First-principles data

Task: estimate the PBEsol result for Y2O3 in P-3m1 (on the lattice of La2O3) (remark: doubtful).
Answer: harmonic average of the effective mass of holes over crystal directions 1.019 m0